{"compound": "Ca4Mg4Fe3H22", "space_group": "P-43m", "method": "r²SCAN", "position of the strongest Raman peak [cm⁻¹]": 1833, "area % of the strongest Raman peak": 38, "scattering efficiency of the strongest Raman-active phonon [×10⁻⁹ per cm per sr]": 340, "total Raman scattering efficiency [×10⁻⁹ per cm per sr]": 900, "mean ε∞": 4.35}
{"compound": "calcium molybdenum oxide (Ca2MoO5)", "space_group": "C2", "method": "r²SCAN", "position of the strongest Raman peak [cm⁻¹]": 818, "area % of the strongest Raman peak": 30, "scattering efficiency of the strongest Raman-active phonon [×10⁻⁹ per cm per sr]": 180, "total Raman scattering efficiency [×10⁻⁹ per cm per sr]": 600, "mean ε∞": 3.54}